{"formula": "Na4CuPd3O8", "sg": "C2/m", "xc": "r2SCAN", "m_e* at 5° from the (100) plane normal [m0]": 3.5, "electron effective mass in a direction tilted 5 degrees from the c axis [m0]": 6.3, "electron m* (∥ b) [m0]": 14}
{"formula": "Hf2Sn", "sg": "I4/mmm, No. 139", "xc": "PBEsol", "formation energy from the elements [eV/atom]": -0.38}